Simulation summary

r2SCAN+rVV10 run on monoclinic Sc₂MoO₆ (C2) finished: cell volume = 227.5 Å³, number of atoms in the cell = 18, volume per atom = 12.64 Å³
SCAN+rVV10 run on zinc-blende CdS (F-43m) finished: conventional cell volume (8 atoms) = 200.1 Å³, volume per atom = 25.02 Å³
SevenNet-0 (machine-learned potential) run on tetragonal CaLa₂Zn₃ (P4/mmm) finished: conventional cell volume (Z = 1) = 157.1 Å³, volume per atom = 26.19 Å³
GGA-PBEsol run on cubic Hg₃PbS₄ (P4̄3m) finished: volume of the conventional unit cell (8 atoms) = 220.2 Å³
r²SCAN run on monoclinic Al₄P₂S₃ (Cc) finished: unit cell volume = 771.8 Å³, number of formula units Z = 4
GGA-PBEsol run on trigonal LaYO₃ (P3̄m1) finished: cell volume = 146.0 Å³, number of formula units Z = 2, volume per atom = 14.60 Å³
r²SCAN run on SnSi3 (P-6m2) finished: volume of the unit cell = 187.5 Å³, number of atoms in the cell = 8
PBEsol+U run on orthorhombic BaSrTi₂O₆ (Amm2) finished: cell volume = 244.5 Å³, number of atoms in the cell = 20, volume per atom = 12.22 Å³
GGA-PBEsol run on hexagonal YTa₇O₁₉ (P6̄c2) finished: volume of the unit cell (54 atoms) = 661.0 Å³
EAM (force field) run on orthorhombic Ag (Cmcm) finished: unit-cell volume (4 atoms) = 68.85 Å³
r²SCAN run on monoclinic RbNbMoO₆ (P2) finished: volume of the conventional unit cell (45 atoms) = 629.1 Å³, volume per atom = 13.98 Å³
HSE run on CaGeO3 perovskite (Pnma) finished: unit cell volume = 206.4 Å³, number of atoms in the cell = 20, volume per atom = 10.32 Å³
r²SCAN run on tetragonal MgAl₂Se₄ (I4̄) finished: unit-cell volume = 357.9 Å³, number of atoms in the cell = 14
PET-OMat-S+D3(BJ) (machine-learned potential) run on rhombohedral Hg₅S₂Se₃ (R3m) finished: volume of the conventional unit cell (hexagonal axes, 30 atoms) = 841.4 Å³
r2SCAN+rVV10 run on rhombohedral NiMn₂TiO₆ (R3) finished: unit cell volume (hexagonal axes, 30 atoms) = 296.4 Å³, volume per atom = 9.880 Å³
r²SCAN run on tetragonal Y₂TiRh₄Ge₃ (P4̄m2) finished: cell volume = 176.4 Å³, number of atoms in the cell = 10